{"formula": "(110) half-Heusler titanium nickel tin surface", "case": "top layer TiNiSn, then TiNiSn", "xc": "r2SCAN", "surface energy [J/m²]": 2.03}
{"formula": "Pd2AuNiSn4", "sg": "P-3m1, no. 164", "xc": "PBEsol", "elastic constant C33 [GPa]": 141.4, "elastic constant C44 [GPa]": 61.75, "Poisson's ratio (Hill average)": 0.383, "longitudinal speed of sound in a polycrystal [km/s]": 3.935, "transverse speed of sound in a polycrystal [km/s]": 1.714, "elastic Debye temperature [K]": 213.9}
{"formula": "PrZn2", "sg": "Imma, no. 74", "xc": "r2SCAN", "colour CIELAB (L*)": 78, "colour CIELAB (a*)": 3, "colour CIELAB (b*)": 6, "colour CIELAB (C*)": 7}
{"formula": "thortveitite-type scandium disilicate", "case": "+3% biaxial strain in the (100) plane", "expt.": "unstrained Sc2Si2O7 (thortveitite, C2/m): refractive index 1.793 (single crystal, at 589 nm, middle principal value)", "xc": "r2SCAN+D3(BJ)-ATM", "lowest optical phonon at the zone centre (negative if imaginary) [cm⁻¹]": 140.7, "mean electronic relative permittivity": 3.333, "long-wavelength refractive index (mean over directions)": 1.826}
{"formula": "CoAu2CuSn2", "sg": "C2/m, no. 12", "xc": "PBEsol", "net magnetic moment [μB per atom]": 0.00}
{"formula": "RbInI3", "sg": "P-1", "xc": "r2SCAN+rVV10", "energy above hull [meV/atom]": 0.0, "cohesive energy [eV/atom]": 2.63, "density [g/cm³]": 4.22, "formation energy with spin-orbit coupling [eV/atom]": -1.049}
{"formula": "Ag3InF8", "sg": "P1, no. 1", "xc": "PBEsol+U", "remark": "signs depend on the cell's orientation", "piezoelectric strain coefficient (d21) [pC/N]": 4.4, "piezoelectric strain coefficient (d22) [pC/N]": -5.4, "piezoelectric strain coefficient (d23) [pC/N]": 0.8, "piezoelectric strain coefficient (d24) [pC/N]": -2.8, "piezoelectric strain coefficient (d25) [pC/N]": 3.3, "piezoelectric strain coefficient (d26) [pC/N]": -0.2}
{"formula": "TaI2Cl2", "sg": "Immm, no. 71", "case": "Se on the Cl site (Se_Cl), in equilibrium with the phases into which the crystal would decompose", "xc": "r2SCAN+rVV10 with HSE06 band edges", "formation energy with Fermi level in mid gap [eV]": 1.46}